DFT results

Q: What does r2SCAN meta-GGA give for AlZn4 (I4/m)?
A: The energy above hull is 38 meV/atom, the cohesive energy is 1.86 eV/atom, the states at Fermi level is 0.28 per eV per atom, the unenhanced Sommerfeld coefficient is 3.35 mJ/(mol K²) and the density is 6.49 g/cm³.

Task: estimate the r2SCAN meta-GGA result for Ag2AlZn (P2/m).
Answer: energy above hull 37 meV/atom, cohesive energy 2.71 eV/atom, states at Fermi level 0.26 per eV per atom, unenhanced Sommerfeld coefficient 2.44 mJ/(mol K²) and density 8.00 g/cm³

Task: estimate the r2SCAN meta-GGA result for Ba2AgPtO6 (I4/m).
Answer: energy above hull 85 meV/atom, cohesive energy 4.44 eV/atom, states at Fermi level 0.47 per eV per atom, unenhanced Sommerfeld coefficient 11.0 mJ/(mol K²), density 7.71 g/cm³ and formation energy with spin-orbit coupling -1.490 eV/atom

Task: estimate the r2SCAN meta-GGA result for SrPdAuGa2 (I-4m2).
Answer: energy above hull 41 meV/atom, cohesive energy 3.67 eV/atom, states at Fermi level 0.40 per eV per atom, unenhanced Sommerfeld coefficient 4.70 mJ/(mol K²), density 8.45 g/cm³ and formation energy with spin-orbit coupling -0.679 eV/atom

Q: What does r²SCAN+rVV10 give for Ba2InS5Te (Cmc21)?
A: The energy above hull is 62 meV/atom, the cohesive energy is 4.11 eV/atom, the states at Fermi level is 0.07 per eV per atom, the unenhanced Sommerfeld coefficient is 1.44 mJ/(mol K²), the density is 4.60 g/cm³ and the formation energy with spin-orbit coupling is -1.327 eV/atom.

Task: estimate the r2SCAN meta-GGA result for AsCoHY (P4/nmm).
Answer: energy above hull 73 meV/atom, cohesive energy 4.35 eV/atom, states at Fermi level 0.43 per eV per atom, unenhanced Sommerfeld coefficient 4.04 mJ/(mol K²) and density 6.68 g/cm³

Task: estimate the r2SCAN meta-GGA result for EuHf2N3 (P-3m1).
Answer: energy above hull 0.0 meV/atom, cohesive energy 6.71 eV/atom, states at Fermi level 0.25 per eV per atom, unenhanced Sommerfeld coefficient 3.54 mJ/(mol K²), density 11.76 g/cm³ and formation energy with spin-orbit coupling -1.833 eV/atom

Task: estimate the r2SCAN meta-GGA result for ZrTaAs (I4/mmm).
Answer: energy above hull 30 meV/atom, cohesive energy 6.37 eV/atom, states at Fermi level 0.45 per eV per atom, unenhanced Sommerfeld coefficient 3.18 mJ/(mol K²), density 10.44 g/cm³ and formation energy with spin-orbit coupling -0.867 eV/atom

Task: estimate the r2SCAN meta-GGA result for Co5Pd (Cmmm).
Answer: energy above hull 55 meV/atom, cohesive energy 4.57 eV/atom, states at Fermi level 0.88 per eV per atom, unenhanced Sommerfeld coefficient 12.42 mJ/(mol K²) and density 9.55 g/cm³

Task: estimate the r²SCAN+U result for Cr2NO5Sr2 (P4/mmm).
Answer: energy above hull 252 meV/atom, states at Fermi level 0.30 per eV per atom, unenhanced Sommerfeld coefficient 7.0 mJ/(mol K²) and density 5.53 g/cm³

Task: estimate the r2SCAN meta-GGA result for Ca4Rh3 (C2/c).
Answer: energy above hull 20 meV/atom, cohesive energy 3.88 eV/atom, states at Fermi level 0.66 per eV per atom, unenhanced Sommerfeld coefficient 10.92 mJ/(mol K²) and density 4.55 g/cm³

Q: What does r2SCAN meta-GGA give for B2CoMn (Pmn21)?
A: The energy above hull is 43 meV/atom, the cohesive energy is 5.42 eV/atom, the states at Fermi level is 0.27 per eV per atom, the unenhanced Sommerfeld coefficient is 2.60 mJ/(mol K²) and the density is 7.02 g/cm³.